Q: What does r²SCAN give for Mn4Fe10Hg3 (P-4m2)?
A: The magnetic moment per formula unit is 0.00 μB.

Q: What does PBEsol give for LiNiSb (P63/mmc)?
A: The total magnetic moment per formula unit is 0.00 μB.

Q: What does r2SCAN+rVV10 give for NaBa2O (Cmme)?
A: The magnetic moment is 0.00 μB/formula unit.

Q: What does HSE06 give for Sr3CuRu2O9 (C2/c)?
A: The net magnetic moment is 1.00 μB per formula unit.

Task: estimate the r2SCAN+rVV10 result for GeNb2Te4 (P-1).
Answer: total spin moment 0.00 μB per formula unit

Task: estimate the r2SCAN0 result for LiCa7(O2)8 (P1) (remark: the magnetic order is undecided).
Answer: total magnetic moment per formula unit 1.00 μB

Q: What does rSCAN give for lanthanum ferrite (LaFeO3) (P3m1) (remark: another spin order may be lower)?
A: The magnetic moment is 5.0 μB/formula unit.

Task: estimate the r2SCAN+rVV10 result for La4Se4I (I4/m).
Answer: net magnetic moment 0.00 μB per formula unit

Task: estimate the r²SCAN result for Ta4Co5As5 (I-4).
Answer: net magnetic moment per f.u. 0.00 μ_B

Q: What does r2SCAN+U+rVV10 give for erbium chromite (ErCrO3) (Pnma) (remark: 4f moments left out)?
A: The magnetic moment is 0.00 μB/formula unit.

Q: What does PBE+U give for RbAg3Fe4F12 (Pm)?
A: The total magnetic moment is 0.00 μB/formula unit.

Q: What does PBEsol give for YTiH6 (Fm-3m) (remark: another spin order may be lower)?
A: The total magnetic moment is 0.98 μB per formula unit.

Task: estimate the PBE result for TaNbReB (Amm2).
Answer: total magnetic moment 0.00 μB per formula unit

Task: estimate the r²SCAN result for Al53SbN54 (R3).
Answer: net moment 0.00 μB/formula unit

Q: What does r²SCAN give for Bi3AuO6 (P2/m)?
A: The total spin moment per formula unit is 0.00 μB.

Task: estimate the r²SCAN result for CsCuF4 (P4/nmm).
Answer: magnetic moment 2.00 μB/formula unit

Task: estimate the r2SCAN+rVV10 result for strontium trisulfide (SrS3) (P-421m).
Answer: total magnetic moment 0.00 μB per formula unit

Q: What does r2SCAN+U give for Mn2O3F (Amm2)?
A: The total magnetic moment is 0.00 μB/formula unit.

Q: What does PBEsol give for Co4Ni (I4/m)?
A: The magnetic moment is 7.06 μB per formula unit.

Q: What does r²SCAN give for Ac2AlMoO6 (Fm-3m)?
A: The net magnetic moment per f.u. is 0.00 μ_B.

Q: What does HSE06 give for FeGeOS (P212121) (remark: other calculations of this phase find no net moment)?
A: The net magnetic moment per f.u. is 2.0 μ_B.

Q: What does r²SCAN give for TiV5C6 (C2/m)?
A: The magnetic moment per formula unit is 0.00 μB.

Q: What does r2SCAN+rVV10 give for AgIn2Se3I (Cm)?
A: The magnetic moment per formula unit is 0.00 μB.

Q: What does r2SCANh give for rhombohedral lead metaniobate (R3m)?
A: The total spin moment per formula unit is 0.00 μB.

Task: estimate the r²SCAN result for YbP5 (P21).
Answer: magnetic moment per formula unit 0.01 μB

Q: What does r²SCAN give for LiLaCo2O5 (P21/m)?
A: The total magnetic moment per formula unit is 0.00 μB.

Q: What does r²SCAN give for Zr2Nb6Mn9Si2 (P-6m2) (remark: the magnetic order is undecided)?
A: The magnetic moment is 2.44 μB per formula unit.

Task: estimate the r2SCAN+rVV10 result for CeIn2PuSe4 (P2/m).
Answer: magnetic moment 0.00 μB/formula unit

Q: What does HSE06 give for CoPt (Pnma)?
A: The magnetic moment per formula unit is 2.58 μB.

Task: estimate the r2SCAN+rVV10 result for Tl2CdU2Se6 (C2/m).
Answer: magnetic moment per formula unit 0.00 μB

Task: estimate the r²SCAN result for Hf2GeN4 (Cmmm).
Answer: net moment per formula unit 0.00 μB

Q: What does r²SCAN give for SrY2ZnO5 (P4/ncc)?
A: The magnetic moment per formula unit is 0.00 μB.